{"formula": "BaLa2In2S7", "sg": "Pbam", "case": "electrons", "xc": "HSE06+SOC", "thermoelectric power (TEP) at 300 K with doping of 1e+18 per cubic centimetre [μV/K]": -330, "thermoelectric power (TEP) at 300 K with doping of 1e+19 per cubic centimetre [μV/K]": -148, "thermoelectric power (TEP) at 300 K with doping of 1e+20 per cubic centimetre [μV/K]": -53}
{"formula": "Mn6N", "sg": "P-31m", "case": "+1.6% biaxial strain in the (0001) plane", "xc": "GGA-PBEsol", "softest optical mode frequency at q = 0 (negative if unstable) [cm-1]": 184.1}
{"formula": "Au4CuZnGa2", "sg": "P4/mmm", "case": "on the lattice of Rh4CuZnGa2", "xc": "HSE", "mean density of states in a window of roughly ±0.2 eV centred on EF [states/eV per atom]": 0.168}
{"formula": "Ti2CrRu", "sg": "P4/mmm", "xc": "r²SCAN", "distance between the nearest titanium and ruthenium atoms [Å]": 2.65, "distance between the nearest titanium and chromium atoms [Å]": 2.67}
{"formula": "NaCoPuCl6", "sg": "P-31c", "xc": "r2SCAN+U", "Co-projected spin moment magnitude from a calculation with spin-orbit coupling [μ_B]": 2.68, "Pu-projected spin moment magnitude from a calculation with spin-orbit coupling [μ_B]": 4.56}
{"formula": "GaAl3P2Sb2", "sg": "Cm", "case": "germanium incorporated on the antimony sublattice (site 2 of 2), 1 in 12", "xc": "HSE", "calculated largest Eg near the Fermi energy [eV]": 1.020, "calculated highest occupied to lowest unoccupied eigenvalue gap [eV]": 0.000}
{"formula": "lapieite (CuNiSbS3)", "case": "nitrogen incorporated on the sulfur sublattice, site 4a at 0.21 0.13 0.91", "xc": "DD-RSH-CAM", "ε(0/-1) − Ev [eV]": 0.02, "Ec − ε(0/-1) [eV]": 1.75}
{"formula": "RbK3(TeO3)2", "sg": "P-3", "xc": "r²SCAN", "number of electrons in occupied 5p states per Te atom": 2.1, "centre of gravity of the occupied Te 5p states with respect to the top of the valence band [eV]": -3.52, "number of electrons in occupied 2p states per O atom": 5.1, "centre of gravity of the occupied O 2p states with respect to the top of the valence band [eV]": -1.60}
{"formula": "TaNb6Sb", "sg": "Amm2", "xc": "r²SCAN", "perceptual lightness L*": 79, "a* coordinate in CIELAB color space": 3, "b* (CIELAB color)": 4, "C*ab": 5}
{"formula": "ZrTe", "sg": "P4/nmm", "xc": "r2SCAN+rVV10", "mean ε2 over 800–2500 nm (interband only, no Drude term)": 25}
{"formula": "Nb8Ge", "sg": "Fmmm", "case": "neutral antisite germanium on the niobium sublattice (next to 2 Ge and 12 Nb), 36-atom cell", "xc": "r²SCAN", "mean density of states in a window of roughly ±0.4 eV centred on EF [states/eV per atom]": 0.900}
{"formula": "KPd2Sb2", "sg": "C2/m", "xc": "r2SCAN+rVV10", "plasma frequency ωp [eV]": 4.17, "RMS Fermi velocity [×10⁵ m/s]": 6.84, "ρ·λ [×10⁻¹⁶ Ω m²]": 19.8, "minimum plasma frequency [eV]": 3.96, "maximum plasma energy ħω_p [eV]": 4.39, "ρ0λ along the best axis [×10⁻¹⁶ Ω m²]": 17.1}
{"formula": "CsB3H8", "sg": "Cmcm", "case": "holes", "xc": "r2SCAN+SOC", "thermoelectric power (TEP) at 300 K with doping of 1e+18 per cubic centimetre [μV/K]": 782, "thermoelectric power (TEP) at 300 K with doping of 1e+19 per cubic centimetre [μV/K]": 583, "thermoelectric power (TEP) at 300 K with doping of 1e+20 per cubic centimetre [μV/K]": 385, "thermoelectric power (TEP) at 300 K with doping of 1e+21 per cubic centimetre [μV/K]": 187}
{"formula": "BiGaO3", "sg": "Cmcm", "xc": "HSE", "calculated smallest direct gap [eV]": 3.78}
{"formula": "SrCu2Ge2", "sg": "P4/nmm", "xc": "r²SCAN", "perceptual lightness L*": 80, "a* coordinate in CIELAB color space": -1, "b* (CIELAB color)": 32, "C*ab": 32}
{"formula": "AgCdCr4Se8", "sg": "F-43m", "xc": "r²SCAN", "electric field gradient Vzz at Ag [×10²¹ V/m²]": 0.00, "electric field gradient Vzz at Cd [×10²¹ V/m²]": 0.00, "electric field gradient Vzz at Cr [×10²¹ V/m²]": -0.88, "quadrupole asymmetry parameter for chromium": 0.00, "absolute value of eQV_zz/h at the chromium nucleus [MHz]": 3.20, "highest zero-field quadrupole resonance frequency of the Cr nuclei [MHz]": 1.60}